At the r2SCAN+rVV10 shifted to the HSE06 gap level, ZnIr2Te4 (Fd-3m) shows an α at 589 nm (direct transitions only) of 17 per μm and an ideal solar cell efficiency for a 0.5 μm thick absorber with direct absorption only of 21.5 %.